DFT results

## MgHg3Se4 (Pm)
r²SCAN results
cell volume V: 230.3 Å³
number of formula units Z: 1

## Fe4 Nb5 Pd1 (#12)
GGA-PBEsol results
unit cell volume: 570.8 Å³
number of formula units Z: 4

## Ca1 Cd2 Na1 (#225)
GGA-PBE results
volume of the unit cell (16 atoms): 443.2 Å³

## O6 Os1 Ru1 Sr1 (#149)
GGA-PBEsol results
conventional cell volume: 122.4 Å³
number of formula units Z: 1

## Ba3 Ge1 O5 (#215)
BLYP results
unit cell volume: 183.5 Å³
number of atoms in the cell: 9

## In1 La1 O3 (#194)
PET-OMat-S (machine-learned potential) results
conventional cell volume: 160.6 Å³
number of atoms in the cell: 10

## Ag4Zn8Ge (Pmm2)
r²SCAN results
unit-cell volume (13 atoms): 210.9 Å³
volume per atom: 16.22 Å³

## Bi1 Sb1 Se2 Te1 (#166)
PBE+D3(BJ) results
unit cell volume (hexagonal axes, Z = 6): 866.4 Å³

## MgCd2PClI2 (Pm)
HSE results
unit cell volume (7 atoms): 239.4 Å³
volume per atom: 34.21 Å³

## Mo2 Se6 W1 (#8)
rVV10 results
volume of the unit cell: 383.9 Å³
number of formula units Z: 2

## NiGe (P213)
MS1 results
unit cell volume (8 atoms): 100.4 Å³

## Hf1 N4 Nb1 Zr2 (#156)
PET-OMat-S (machine-learned potential) results
volume of the unit cell (8 atoms): 93.50 Å³
volume per atom: 11.69 Å³

## Al5 As3 N1 Sb1 (#8)
SevenNet-l3i5 (machine-learned potential) results
unit-cell volume (20 atoms): 428.0 Å³

## Ni5 Pd4 (#139)
r²SCAN results
conventional cell volume: 227.7 Å³
number of formula units Z: 2
volume per atom: 12.65 Å³

## Al1 Cu2 S2 Se2 Tl1 (#1)
GGA-PBEsol results
volume of the conventional unit cell (Z = 1): 171.2 Å³

## ordered Hf₀.₇₅Ti₀.₂₅Pd₃ (#164)
r²SCAN+D3(BJ)-ATM results
volume of the unit cell: 246.6 Å³
number of atoms in the cell: 16

## NaCl-type ZrAs
WC results
unit-cell volume: 159.3 Å³
number of atoms in the cell: 8

## Al1 Ga1 In1 N3 (#186)
GGA-PBEsol results
unit cell volume (12 atoms): 148.6 Å³
volume per atom: 12.38 Å³

## Cd2 Pb1 Se3 (#164)
GGA-PBE results
cell volume (Z = 1): 154.0 Å³

## CaScMg4Cu4 (P-1)
BEEF-vdW results
unit cell volume (10 atoms): 206.1 Å³
volume per atom: 20.61 Å³

## As1 Ba1 I1 Sr1 (#160)
GGA-PBE results
cell volume (hexagonal axes, Z = 3): 478.1 Å³

## Sc3GaN4 (C2/m)
PET-OMat-S (machine-learned potential) results
cell volume: 178.5 Å³
number of atoms in the cell: 16

## As3 Ca2 Ga1 Pt7 (#119)
r²SCAN results
conventional cell volume (26 atoms): 467.5 Å³

## orthorhombic NaBF₄
LDA results
unit cell volume: 253.4 Å³
number of atoms in the cell: 24

## Rh18Zn11B8 (P4/mbm)
r²SCAN results
conventional cell volume (Z = 2): 894.7 Å³

## Bi1 Cs2 F6 Tl1 (#225)
AM05 results
unit cell volume: 955.7 Å³
number of atoms in the cell: 40
volume per atom: 23.89 Å³

## Hg3SbS4 (P-43m)
optB88-vdW results
cell volume V: 237.2 Å³
number of atoms in the cell: 8

## Fe3 Li2 O8 Ta1 (#12)
PBE+U results
unit-cell volume: 315.0 Å³
number of formula units Z: 2

## Ni4 Sb4 Th3 (#121)
r²SCAN results
conventional cell volume: 538.1 Å³
number of formula units Z: 2
volume per atom: 24.46 Å³

## Cs2AgBiBr6 (Fm-3m)
RPBE results
unit cell volume: 1645 Å³
number of formula units Z: 4

## D03 Cu₃Al
PET-OMat-S (machine-learned potential) results
conventional cell volume (Z = 4): 198.2 Å³

## Ag3 Br2 F6 Sb1 (#12)
r²SCAN results
volume of the conventional unit cell (Z = 2): 457.7 Å³